AlNbTa2CN3 (space group Pmm2) / MACE-MPA-0 (machine-learned potential) / unit-cell volume: 84.86 Å³ / number of formula units Z: 1